Calculated properties

With r2SCAN with HSE06's shift, we obtain for non-crystalline Si0.75N0.25 (mass density 2.397 g cm⁻³) (remark: a learned potential made the glass; this method failed a lab check: refractive index) a real part of the refractive index at 633 nm of 3.463.
With r2SCAN with HSE06's shift, we obtain for non-crystalline B0.57C0.22H0.21 (mass density 1.436 g cm⁻³) (remark: a learned potential made the glass; this method failed a lab check: refractive index) a real part of the refractive index at 633 nm of 2.432.